Crystal; Space group; Case; Theory; Remark; Result
Ni6Rh2V; C2/m; -; r²SCAN + SOC; -; μ₀M_spin 0.42 T
Ba2O5Tl2; Ima2; biaxially strained by +2.4% in the (001) plane, cell otherwise fixed; HSE06; -; "strain energy per atom 12.89 meV atom⁻¹; average in-plane stress (tensile positive) 4.459 GPa"
BiCdSSe; R3m; -; r2SCAN; -; D(E) averaged from about 0.2 eV below to about 0.2 eV above E_F 0.546 states/eV per atom
Cu4Ge4La3; Immm; -; r2SCAN; -; DOS(E_F) 0.38 per eV per atom
RbCuPaTe3; Cmcm; -; r²SCAN+rVV10; -; hole eff. mass (a direction) 46 mₑ
BrF2KPb; Cmcm; -; r2SCAN; -; "Br 4p PDOS per atom integrated over occupied states 5.6; normalized first moment of the occupied Br 4p projected density of states about the VBM -0.57 eV; F 2p PDOS per atom integrated over occupied states 5.7; normalized first moment of the occupied F 2p projected density of states about the VBM -3.00 eV"
Cu2P; Fm-3m; -; r2SCAN; -; "C11 183 GPa; C12 107 GPa; C44 60.6 GPa"
NbRhPt2; P4/mmm; -; r2SCAN; -; cell volume per atom 15.2 Å³/atom
Nb3Sn contact to Ga2AsP(001); -; -; r2SCAN; -; specific interface energy γ_i 0.62 J/m²
LaPdSb; P63/mmc; -; r²SCAN+rVV10; -; "EFG tensor eigenvalue V_zz for La -0.38 ×10²¹ V/m²; (V_xx − V_yy)/V_zz at the La site 0.00; abs(C_Q) for La 1.91 MHz; highest NQR transition frequency for La 0.409 MHz; EFG tensor eigenvalue V_zz for Sb -9.43 ×10²¹ V/m²; (V_xx − V_yy)/V_zz at the Sb site 0.00"
Pb4SSe2Te; Cmmm; -; PBEsol; -; K_0 52 GPa
GeTaV; Imma; -; PBEsol; -; "D(E) averaged from about 0.2 eV below to about 0.2 eV above E_F 0.719 states/eV per atom; shear modulus (VRH average) 91.42 GPa; modulus of elasticity (Hill average) 238.7 GPa; Hill-averaged Poisson ratio 0.306; aggregate compressional wave velocity V_P 5.343 km s⁻¹; transverse wave speed c_T in a polycrystalline solid 2.827 km s⁻¹"
C10H14O3S2; P21; -; r²SCAN+rVV10; -; "m_h at 2° to [100] 1.6 mₑ; hole eff. mass (b direction) 6.8 mₑ; m* of holes at 2° from the normal to (001) 26 mₑ"
Zn0.75Cd0.25GeP2; I-42d; random-alloy phase; HSE06; -; computed E_g 1.91 eV
EuHIO; C2/m; -; r²SCAN + SOC; -; μ₀M_spin 0.88 T
Co2In3La3; C2/m; -; r2SCAN; -; "volume-normalized absorption cross section of a small nanosphere in water (400–700 nm) 15 μm²/μm³; volume-normalized absorption cross section of a small nanosphere in water (700–1350 nm) 5.5 μm²/μm³"
La5Sn2Zn; I4/mcm; -; r2SCAN; -; DOS(E_F) 0.84 per eV per atom
C2GaSiZr4; P-6m2; -; BEEF-vdW; -; D(E) averaged from about 0.2 eV below to about 0.2 eV above E_F 0.362 states/eV per atom
CuIr5S8; F-43m; -; r2SCAN; -; "perceptual lightness L* 65; CIELAB red-green coordinate a* 3; CIELAB b* -7; C*_ab 8"
CdCsSe3Y; Cmcm; Y-on-Cd antisite defect, under the most favorable growth conditions for the defect; r²SCAN+rVV10 with HSE06 band edges; further charges may be stable; E_form (E_F at midgap) 1.50 eV
Nb2RhTi3; Cmmm; -; r2SCAN; -; "closest Ti–Rh contact distance 2.66 Å; closest Ti–Nb contact distance 2.69 Å"
P3Sr; C2/m; -; r2SCAN; -; "rms displacement of Sr along the a axis at 298 K 0.090 Å; square root of the b-axis mean-square displacement of Sr at 298 K 0.114 Å; u_rms of Sr along c at 298 K 0.114 Å; rms displacement of P along the a axis at 298 K 0.098 Å; square root of the b-axis mean-square displacement of P at 298 K 0.091 Å; u_rms of P along c at 298 K 0.104 Å"
Zr2O(AsO4)2; C2/m; -; r2SCAN; -; "electron density-of-states effective mass 8.5 mₑ; electron effective density of states (Nc) at 300 K 6.2e+20 cm^-3; energy separation to the next conduction band 0.00 eV; effective mass of a hole (m*_h) 4.3 mₑ; m_h* (DOS) 6.6 mₑ; effective density of states in the valence band at 300 K 4.2e+20 cm^-3"
CeInPt; P-62m; -; r2SCAN; -; "Ce 5d PDOS per atom integrated over occupied states 2.2; centre of gravity of the occupied Ce 5d states with respect to the Fermi energy -2.56 eV; Ce 4f PDOS per atom integrated over occupied states 1.2; centre of gravity of the occupied Ce 4f states with respect to the Fermi energy -0.25 eV; Pt 5d PDOS per atom integrated over occupied states 8.9; centre of gravity of the occupied Pt 5d states with respect to the Fermi energy -3.39 eV"
I2Sr; R-3m; -; rev-vdW-DF2; without LO-TO splitting; highest Γ-point phonon frequency 134 1/cm
LiCaBi; P63/mmc; -; LDA; -; cell volume per atom 24.2 Å³/atom
CaCu2O4Sr; Amm2; -; r2SCAN; -; ΔH_f -1.95 eV/atom
Cu2In2S5Zn; Cm; H at an interstitial site, under the most favorable growth conditions for the defect; r²SCAN with HSE06 band edges; -; E_form (E_F at midgap) 1.35 eV
Ra2AlAmO5; P21; -; r2SCAN; -; "closest Al–O contact distance 1.76 Å; closest Am–O contact distance 2.21 Å; closest Ra–O contact distance 2.71 Å"
CsScTe2; R-3m; -; r²SCAN+rVV10 shifted to the HSE06 gap; -; "computed absorption onset relative to the band gap 0.63 eV; photon energy hν at the 10 per micron onset of direct absorption 2.29 eV; α_dir(589 nm) 0.00 per μm; limiting efficiency of a 0.5-micrometre-thick solar cell based on the direct absorption spectrum 12.6 %"
Cl6HoNa3; P21/c; -; r²SCAN+rVV10; -; "Ho 5d PDOS per atom integrated over occupied states 1.7; Cl 3p PDOS per atom integrated over occupied states 5.6; normalized first moment of the occupied Cl 3p projected density of states about the VBM -1.08 eV"
Ag2PtF6; R-3; -; HSE06; -; "clamped-ion dielectric permittivity ε(∞) 2.88; refractive index n 1.70; refractive index anisotropy (Δn) 0.101; sub-bandgap reflectance 0.067; optical polarizability 11.2 Å³ per formula unit"